PBEsol predicts that CsAgCl2 (P4/nmm) has a volume of the conventional unit cell of 240.2 Å³, a number of formula units Z of 2 and a volume per atom of 30.03 Å³.